crystal & symmetry & system & theory & remark & result \\
\hline
orthorhombic ordered Ba$_{0.5}$Sr$_{0.5}$La$_2$O$_4$ & Pmc2$_1$ & - & r2SCAN & - & elastic constant (C44) 41.3 GPa; elastic constant (C55) 39.4 GPa; elastic constant (C66) 47.4 GPa \\
orthorhombic Ba4 Nb4 O11 & Cmmm & - & r2SCAN & - & formation energy -2.93 eV/atom \\
tetragonal Ag1 Pt5 Si1 & P4/mmm & - & r2SCAN & - & density 16.87 g/cm³; energy above competing phases 52 meV/atom; cohesive energy 5.45 eV/atom; states at Fermi level 0.73 per eV per atom \\
hexagonal In2 Ir1 Mg6 & P$\bar{6}$2m & - & r2SCAN & - & states at Fermi level with spin-orbit coupling 0.31 per eV per atom \\
cubic Au1 Mg7 & Fm$\bar{3}$m & - & HISS & doubtful & density of states within about 0.4 eV of the Fermi level 0.427 states/eV per atom \\
rhombohedral ordered GaSe$_{0.25}$S$_{0.75}$ & R3m & - & the study of doping limits (r2SCAN+rVV10, against HSE06's band edges) & - & p-type doping limit above the valence-band top -0.54 eV; n-type doping limit below the conduction-band bottom -0.24 eV; higher doping limit -0.24 eV \\
rhombohedral In1 P1 S1 Zn1 & R3m & - & r2SCAN & - & volume 22.9 Å³/atom \\
Ba2BiTaO6 & Pmm2 & -1% uniaxial strain along [010] & rSCAN & doubtful & hole mass (harmonic mean over directions) 1.119 m_e \\
hexagonal Al2 B6 Zr1 & P6/mmm & - & r2SCAN & - & field gradient Vzz (Zr) 0.36 ×10²¹ V/m²; field gradient's asymmetry (Zr) 0.00; quadrupole coupling size (Zr) 1.53 MHz; highest NQR line (Zr) 0.459 MHz; field gradient Vzz (Al) 0.76 ×10²¹ V/m²; field gradient's asymmetry (Al) 0.00 \\
La5Cu2Ga5 & C2/m & - & r2SCAN & - & absorption of a small sphere in water (400 to 700 nm) 21 μm²/μm³; absorption of a small sphere in water (700 to 1350 nm) 6.1 μm²/μm³ \\
Pt2Cu & Cmcm & (100) surface, 7.5 Å film & MS1 & doubtful: it includes the strain energy of another functional's geometry & surface energy 2.03 J/m2 \\
trigonal Pb5 S5 Se1 Sn1 & P3m1 & +3.6% biaxial strain in the (0001) plane & r2SCAN & - & lowest optical phonon at the zone centre (negative if imaginary) -77.21 cm⁻¹ \\
tetragonal Al4 Hf1 Ru5 & P4/mmm & - & r2SCAN & - & reflectance (450 nm) 41 %; reflectance (550 nm) 37 %; reflectance (633 nm) 32 %; reflectance (650 nm) 32 % \\
tetragonal Ca2 Mg1 Pt3 Zn4 & P$\bar{4}$m2 & - & r2SCAN & - & interband ε2 (0.5 eV) 97; interband ε2 (0.75 eV) 62; interband ε2 (1 eV) 41; interband ε2 (1.25 eV) 29; interband ε2 (1.5 eV) 20; interband ε2 (2 eV) 17 \\
non-crystalline indium aluminum gallium tin oxide (In$_{0.66}$Al$_{0.16}$Ga$_{0.11}$Sn$_{0.07}$O$_{1.535}$) & - & - & r2SCAN+rVV10 & a learned potential made the glass & density 6.09 g/cm³ \\
fct CoPt & - & +1.2% uniaxial strain along [110] & PBEsol & without LO-TO splitting & highest zone-center phonon frequency 223 cm-1 \\
orthorhombic Al1 Ba1 Mg4 & Pmma & - & r2SCAN & - & permittivity at 633 nm (ε1) -12; permittivity at 633 nm (ε2) 29 \\
monoclinic Fe1 Li4 O6 Pt1 & C2 & - & r2SCAN+U & - & site moments (Fe) 3.78 μB; site moments (Pt) -0.17 μB \\
monoclinic ordered CsLiSe$_{0.75}$S$_{0.25}$ & Cm & - & r2SCAN & doubtful: the cell and its end members may not have kept one structure & energy of mixing from CsLiSe and CsLiS in the Cmcm structure 0.909 meV/atom \\
orthorhombic As2 O9 Zr2 & Cmcm & - & DD-r2SCANH with spin-orbit coupling & - & theoretical band gap 5.80 eV \\
cubic O8 Sn1 Sr6 & Fm$\bar{3}$m & vacant oxygen site, site 24e at 0.21 0 0 & r2SCAN with HSE06 band edges & further charges may be stable & emission width at 300 K (hole capture at charge +1) 0.58 eV \\
monoclinic Ni1 O6 V2(100) surface & C2/c & top layer 2 O, then V and O, from the bulk band edges & HSE06 & - & surface ionization energy 9.98 eV \\
monoclinic Cl4 Hf1 I2 In2 & C2/m & - & r2SCAN+rVV10 & - & quadrupole coupling size (Hf) 1599 MHz; highest NQR line (Hf) 343 MHz; field gradient Vzz (I) 26.7 ×10²¹ V/m²; field gradient's asymmetry (I) 0.83; quadrupole coupling size (I) 444 MHz; highest NQR line (I) 121 MHz \\
cubic Ra$_2$PtCmO$_6$ & Fm$\bar{3}$m & - & HSE06 & - & theoretical gap of one spin 4.16 eV \\
tetragonal B1 O2 Tl1 & P4$_1$ & - & r2SCAN & - & shear modulus 13.6 GPa; Young's modulus 33.7 GPa; Poisson ratio 0.24; density 6.35 g/cm³; hydrostatic bulk modulus 18.7 GPa; universal anisotropy index 2.2 \\
trigonal Al1 F6 In1 Pb1 & P312 & - & rMS-RPBEl & doubtful: it relaxed to a cell whose proportions differ from the given one's by over 8% & mean electron effective mass 1.97 m_e \\
orthorhombic Ba1 Co1 N1 & Pbcm & - & r2SCAN & - & theoretical band gap 0.19 eV \\
BaTaO2N & P4/mmm & - & r2SCAN & - & energy above hull 76 meV/atom; cohesive energy 6.68 eV/atom; density 8.76 g/cm³; formation energy with spin-orbit coupling -2.581 eV/atom \\
orthorhombic C1 Fe2 Sc1 Si1 & Cmcm & - & r2SCAN & - & shear modulus 77 GPa; Young's modulus 198 GPa \\
triclinic C$_{12}$H$_{14}$MgN$_4$O$_{10}$ & P$\bar{1}$ & - & r2SCAN+rVV10 & - & energy above hull 116 meV/atom; cohesive energy 5.00 eV/atom; density 1.78 g/cm³ \\
cubic Ba2 Bi1 Fe1 O6 & Fm$\bar{3}$m & at 300 K & r2SCAN+U & - & frequency below which heat is carried in 100 nm grains (50%) 103 cm-1; frequency below which heat is carried in 100 nm grains (90%) 293 cm-1 \\
NaSCN & Pnma & holes & HSE06 + SOC & - & highest power factor over relaxation time (300 K) 12 ×10¹⁰ W/(m K² s); highest power factor over relaxation time (600 K) 22 ×10¹⁰ W/(m K² s); highest power factor over relaxation time (900 K) 33 ×10¹⁰ W/(m K² s) \\